## Br2 Li1 O4 Sb3 (space group Amm2)
r2SCAN results
EFG tensor eigenvalue Vzz for Li: 0.23 ×10²¹ V/m²
EFG asymmetry parameter η at the Li site: 0.00
magnitude of the Li quadrupole coupling constant: 0.219 MHz
highest zero-field quadrupole resonance frequency of the Li nuclei: 0.109 MHz
EFG tensor eigenvalue Vzz for O: -6.76 ×10²¹ V/m²
EFG asymmetry parameter η at the O site: 0.26

## As1 Ni1 O6 Rh1 (space group P-31c)
r²SCAN+U results
EFG tensor eigenvalue Vzz for Ni: -0.69 ×10²¹ V/m²
EFG asymmetry parameter η at the Ni site: 0.00
magnitude of the Ni quadrupole coupling constant: 2.72 MHz
highest zero-field quadrupole resonance frequency of the Ni nuclei: 1.36 MHz
EFG tensor eigenvalue Vzz for Rh: -0.14 ×10²¹ V/m²
EFG asymmetry parameter η at the Rh site: 0.00

## Au1 S2 Sc1 Se1 Sn1 (space group Cmcm)
r2SCAN results
EFG tensor eigenvalue Vzz for Se: -13.0 ×10²¹ V/m²
EFG asymmetry parameter η at the Se site: 0.11
EFG tensor eigenvalue Vzz for S: 10.2 ×10²¹ V/m²
EFG asymmetry parameter η at the S site: 0.21
magnitude of the S quadrupole coupling constant: 17.2 MHz
highest zero-field quadrupole resonance frequency of the S nuclei: 8.67 MHz

## Ir5 Ti4 W1 (space group P4/mmm)
r2SCAN results
EFG tensor eigenvalue Vzz for W: 7.96 ×10²¹ V/m²
EFG asymmetry parameter η at the W site: 0.00

## Pt1 Rh1 Sr2 (space group Amm2)
r2SCAN results
EFG tensor eigenvalue Vzz for Rh: -2.57 ×10²¹ V/m²

## Ga1 La1 Ni2 Si1 (space group P4/nmm)
r2SCAN results
EFG tensor eigenvalue Vzz for La: 7.07 ×10²¹ V/m²
EFG asymmetry parameter η at the La site: 0.00
magnitude of the La quadrupole coupling constant: 35.2 MHz
highest zero-field quadrupole resonance frequency of the La nuclei: 7.54 MHz
EFG tensor eigenvalue Vzz for Ga: -3.49 ×10²¹ V/m²
EFG asymmetry parameter η at the Ga site: 0.00

## ordered BaIn2Ga1.5Al0.5 (space group P-4m2)
r2SCAN results
EFG tensor eigenvalue Vzz for Ba: 3.46 ×10²¹ V/m²
EFG asymmetry parameter η at the Ba site: 0.20
magnitude of the Ba quadrupole coupling constant: 19.8 MHz
highest zero-field quadrupole resonance frequency of the Ba nuclei: 9.95 MHz
EFG tensor eigenvalue Vzz for Al: -1.97 ×10²¹ V/m²
EFG asymmetry parameter η at the Al site: 0.00

## Co2 Cu1 Y1 (space group R3m)
r2SCAN results
EFG tensor eigenvalue Vzz for Y: -8.83 ×10²¹ V/m²
EFG asymmetry parameter η at the Y site: 0.00
EFG tensor eigenvalue Vzz for Cu: 4.11 ×10²¹ V/m²
EFG asymmetry parameter η at the Cu site: 0.00
magnitude of the Cu quadrupole coupling constant: 21.9 MHz
highest zero-field quadrupole resonance frequency of the Cu nuclei: 10.9 MHz